Formula  Symmetry  Method  Remark  Result
Hf2ZrSnO8  Pmm2  r²SCAN  -  cell volume (12 atoms) 135.1 Å³
alpha′-Ag3In  Pm-3m  PBEsol  -  unit cell volume 70.95 Å³; number of formula units Z 1; volume per atom 17.74 Å³
Zr2Co3Al  P4332  r²SCAN  -  unit cell volume (Z = 4) 352.1 Å³
Ti3Ta2Ru4Co  P4mm  PBEsol  -  unit cell volume (Z = 1) 143.8 Å³
chalcopyrite silver indium diselenide  I-42d  SevenNet-0 (machine-learned potential)  -  unit cell volume (Z = 4) 465.5 Å³
MnZn  Pm-3m  r²SCAN  not the ground state; doubtful  unit cell volume (Z = 1) 28.55 Å³; volume per atom 14.27 Å³
Pd3In  Pm-3m  r²SCAN  -  volume of the conventional unit cell (Z = 1) 63.96 Å³
BaLaF5  P4/mmm  r²SCAN  -  volume of the unit cell (7 atoms) 108.9 Å³; volume per atom 15.55 Å³
TlAgPbF6  P4_2nm  r²SCAN  -  unit cell volume 321.1 Å³; number of atoms in the cell 18; volume per atom 17.84 Å³
Al3GaO6  R3  PBEsol  -  conventional cell volume (hexagonal axes, 30 atoms) 265.8 Å³
magnesium sulphide  Pm-3n  r²SCANh  -  unit cell volume 334.1 Å³; number of atoms in the cell 12
YGaN2  P4/mmm  SevenNet-0 (machine-learned potential)  -  cell volume 50.65 Å³; number of formula units Z 1
BeZn3SeTe3  Amm2  PBEsol  -  unit-cell volume 399.4 Å³; number of atoms in the cell 16
Ca2Si9B36C  Cm  r²SCAN  -  conventional cell volume (96 atoms) 973.4 Å³; volume per atom 10.14 Å³
Y2SiS  I4_1/amd  r²SCAN+SOC  -  unit cell volume 372.5 Å³; number of formula units Z 4; volume per atom 23.28 Å³
HfTi3Bi2  C2/m  r²SCAN  -  cell volume V 559.2 Å³; number of formula units Z 4; volume per atom 23.30 Å³